{"compound": "In3AlAs4", "space_group": "P-43m", "method": "PBEsol", "conventional cell volume [Å³]": 213.5, "number of formula units Z": 1}
{"compound": "moncheite (platinum ditelluride)", "method": "optB88-vdW", "conventional cell volume (Z = 1) [Å³]": 81.08}
{"compound": "YInSc2N4", "space_group": "No. 10", "method": "PET-OMAD-S (machine-learned potential)", "conventional cell volume (Z = 1) [Å³]": 98.19}
{"compound": "Mn2NaF6", "space_group": "No. 1", "method": "r2SCAN+U", "conventional cell volume [Å³]": 120.7, "number of atoms in the cell": 9}
{"compound": "ullmannite-type PdSbSe", "method": "r2SCAN+rVV10", "conventional cell volume (Z = 4) [Å³]": 256.9}
{"compound": "Mg8GaSn7As16", "space_group": "I-4", "method": "HSEsol", "conventional cell volume (Z = 2) [Å³]": 1708}
{"compound": "Al4NiTi", "space_group": "No. 22", "method": "PBEsol", "conventional cell volume (24 atoms) [Å³]": 353.2, "volume per atom [Å³]": 14.72}
{"compound": "HfMnLaO5", "space_group": "No. 14", "method": "r2SCAN+U", "conventional cell volume (Z = 4) [Å³]": 393.0}
{"compound": "S2Cl3", "space_group": "No. 2", "method": "r2SCAN+D4", "conventional cell volume [Å³]": 282.7, "number of atoms in the cell": 10}
{"compound": "V6GeSi", "space_group": "No. 200", "method": "r²SCAN", "conventional cell volume [Å³]": 104.2, "number of formula units Z": 1}
{"compound": "cesium germanium iodide", "space_group": "No. 160", "method": "r2SCAN+rVV10", "conventional cell volume (hexagonal axes, Z = 3) [Å³]": 630.3}
{"compound": "NiBaH3", "space_group": "No. 194", "method": "r²SCAN", "conventional cell volume (Z = 2) [Å³]": 125.6, "volume per atom [Å³]": 12.56}
{"compound": "HgMgTe2", "space_group": "No. 31", "method": "TPSS", "conventional cell volume [Å³]": 260.6, "number of formula units Z": 2}
{"compound": "MgSr2TeO6", "space_group": "No. 12", "method": "OFR2", "conventional cell volume [Å³]": 247.9, "number of atoms in the cell": 20, "volume per atom [Å³]": 12.40}
{"compound": "LaIrRh", "space_group": "Imma", "method": "PBEsol", "conventional cell volume [Å³]": 220.3, "number of atoms in the cell": 12, "volume per atom [Å³]": 18.36}
{"compound": "Sn4SSeTe2", "space_group": "Pmm2", "method": "PBEsol", "conventional cell volume [Å³]": 224.3, "number of formula units Z": 1, "volume per atom [Å³]": 28.04}
{"compound": "beta-LiPb", "space_group": "Pm-3m", "method": "PBEsol", "conventional cell volume (Z = 1) [Å³]": 43.04}
{"compound": "strontium molybdate", "space_group": "No. 141", "method": "PBEsol", "conventional cell volume [Å³]": 395.7, "number of formula units Z": 4, "volume per atom [Å³]": 16.49}
{"compound": "Ir3Ca", "space_group": "No. 160", "method": "r²SCAN", "conventional cell volume (hexagonal axes, Z = 57) [Å³]": 3878}
{"compound": "Sn2CuAu", "space_group": "No. 164", "method": "PBEsol", "conventional cell volume [Å³]": 81.05, "number of atoms in the cell": 4, "volume per atom [Å³]": 20.26}
{"compound": "MnTl2K2Cl6", "space_group": "No. 12", "method": "r2SCAN+U+rVV10", "conventional cell volume (Z = 2) [Å³]": 665.9}
{"compound": "Mo2TaZrGe2", "space_group": "No. 99", "method": "PET-OMat-S (machine-learned potential)", "conventional cell volume (Z = 1) [Å³]": 102.6}
{"compound": "InBaSiF", "space_group": "No. 129", "method": "r²SCAN", "conventional cell volume (8 atoms) [Å³]": 191.5}
{"compound": "ThSn2Te4", "space_group": "I-42d", "method": "r2SCAN+rVV10", "conventional cell volume (Z = 4) [Å³]": 894.0}